Simulation summary

- CsAu<sub>3</sub>Se<sub>2</sub> (No. 164): r2SCAN+rVV10 shifted to the HSE06 gap n<sub>∞</sub> 2.55, high-frequency dielectric constant 6.48, n at 589 nm 2.79, Δn(λ → ∞) 0.121, double refraction for 589 nm light 0.203, lowest photon energy with direct absorption coefficient α<sub>dir</sub> ≥ 1 μm⁻¹ 2.66 eV
- α-barium dichromate: r2SCAN shifted to the HSE06 gap n<sub>∞</sub> 2.02, high-frequency dielectric constant 4.10, n at 589 nm 2.11, Δn(λ → ∞) 0.027, double refraction for 589 nm light 0.029, Abbe number (ν<sub>d</sub>) 17
- CsFe<sub>4</sub>HC<sub>13</sub>O<sub>13</sub> (No. 9): r2SCAN+rVV10 shifted to the HSE06 gap n<sub>∞</sub> 1.97, high-frequency dielectric constant 3.89, n at 589 nm 2.10, Δn(λ → ∞) 0.117, double refraction for 589 nm light 0.211, lowest photon energy with direct absorption coefficient α<sub>dir</sub> ≥ 1 μm⁻¹ 2.68 eV
- ZnRuO4 (P2/c): r2SCAN shifted to the HSE06 gap n<sub>∞</sub> 3.70, high-frequency dielectric constant 13.7, n at 589 nm 3.73, Δn(λ → ∞) 0.463, double refraction for 589 nm light 2.180, lowest photon energy with direct absorption coefficient α<sub>dir</sub> ≥ 1 μm⁻¹ 1.28 eV